Calculated properties

FeTaSe2 (space group P21/c) by r2SCAN+rVV10 => total spin moment per formula unit 0.00 μB
Ag2CrO2 (space group P-3m1) by PBEsol+U => net magnetic moment 2.76 μB/formula unit
Co2WN3 (space group No. 36) by r²SCAN => magnetic moment 2.06 μB/formula unit
InSbSe (space group No. 156) by r2SCANh => net moment 0.00 μB/formula unit
NiAs-type CrSb by SCAN (remark: other calculations of this phase find no net moment) => magnetic moment 3.02 μB/formula unit
Ru3GaAs2 (space group No. 62) by r2SCAN+rVV10 => magnetic moment 0.00 μB/formula unit
VCu6In (space group No. 123) by optB88-vdW (remark: not the ground state) => magnetic moment 2.00 μB/formula unit
half-Heusler NiMnSb (space group No. 216) by DFT-LDA => magnetic moment per formula unit 3.95 μB
Cs2Sn2Se2S3 (space group No. 15) by r2SCAN+rVV10 => net magnetic moment 0.00 μB/formula unit
TiMo3S2Se4Te2 (space group No. 156) by GAM => total magnetic moment 0.26 μB per formula unit
MnGa2S4 (space group No. 164) by rVV10 (remark: not the ground state) => total spin moment per formula unit 4.92 μB
spinel Mn2CrO4 (space group No. 227) by r2SCAN+rVV10 => total magnetic moment 0.00 μB/formula unit